Task: estimate the HSE06 result for the Co-Ni-Ga compound CoNi₆Ga (P4/mmm).
Answer: net moment 5.88 μB/formula unit

Q: What does r²SCAN+U give for Na3Y2MoO6 (C2/m)?
A: The net moment is 0.00 μB/formula unit.

Task: estimate the r²SCAN+rVV10 result for rubidium manganese zirconium selenide (Rb₂MnZr₂Se₆) (C2/m).
Answer: net moment 0.00 μB/formula unit

Q: What does r²SCAN+rVV10 give for sodium mercury arsenide (Na₄HgAs₂) (Immm)?
A: The net moment is 0.00 μB/formula unit.

Task: estimate the HSE06 result for the Gd-In compound GdIn₂ (P6/mmm) (remark: another spin order may be lower).
Answer: net moment 7.27 μB/formula unit

Task: estimate the AM05 result for lithium nickel vanadate (Cmcm) (remark: other calculations of this phase find no net moment).
Answer: net moment 2.00 μB/formula unit

Q: What does r²SCAN+rVV10 give for Al₄As₂Se₃ (Pnma)?
A: The net moment is 0.00 μB/formula unit.

Q: What does r²SCAN-L give for iron cadmium silicide (Fe₂CdSi) (P4/mmm) (remark: another spin order may be lower)?
A: The net moment is 2.97 μB/formula unit.

Task: estimate the r²SCANh result for Sr₃Cu₂Sc₂O₅S₂ (I4/mmm).
Answer: net moment 0.00 μB/formula unit

Q: What does PBEsol give for nickel zinc titanium oxide (NiZnTi₂O₆) (R3) (remark: another spin order may be lower)?
A: The net moment is 2.0 μB/formula unit.

Task: estimate the r2SCAN result for the Eu-Pt compound Eu₅Pt₂ (C2/c).
Answer: net moment 36.38 μB/formula unit

Task: estimate the WC result for the Hf-Co-In compound HfCo₂In (Fm3̄m) (remark: other calculations of this phase find no net moment).
Answer: net moment 1.07 μB/formula unit

Task: estimate the r2SCAN result for potassium gold niobium oxide (K₂AuNbO₄) (Amm2).
Answer: net moment 0.00 μB/formula unit

Q: What does HSE06 give for Zn(NH₂)F (P2₁2₁2₁)?
A: The net moment is 0.00 μB/formula unit.

Q: What does PBE0 give for rubidium lithium chloride (RbLiCl₂) (P3₁21)?
A: The net moment is 0.00 μB/formula unit.

Task: estimate the r2SCAN result for lithium magnesium germanate (P2/c).
Answer: net moment 0.00 μB/formula unit

Q: What does r2SCAN give for scandium hafnium nitride (Sc₄HfN₅) (Immm)?
A: The net moment is 0.00 μB/formula unit.

Q: What does r2SCAN give for copper titanium nitride (CuTi₂₇N₂₁) (Cm)?
A: The net moment is 0.00 μB/formula unit.

Task: estimate the r2SCAN result for indium aluminum oxide (InAlO₃) (Pna2₁).
Answer: net moment 0.00 μB/formula unit

Q: What does optB86b-vdW give for lithium hafnium nitride (LiHf₂N₃) (C2/m)?
A: The net moment is 0.00 μB/formula unit.

Q: What does rev-vdW-DF2 give for gallium tin bromide (Ga₂SnBr₈) (C2/m)?
A: The net moment is 0.00 μB/formula unit.

Task: estimate the r2SCAN result for the Ru-Ni-Cu compound RuNi₆Cu (P4/mmm).
Answer: net moment 5.88 μB/formula unit

Q: What does r2SCAN give for HfSn2 (P6222)?
A: The net moment is 0.00 μB/formula unit.

Q: What does TPSS give for titanium iron silicide (TiFe₆Si₆) (Cmmm) (remark: doubtful)?
A: The net moment is 0.05 μB/formula unit.